With r2SCAN+SOC, we obtain for SrGa2Al4 (Cmmm) a unit-cell volume (Z = 2) of 276.1 Å³ and a volume per atom of 19.72 Å³.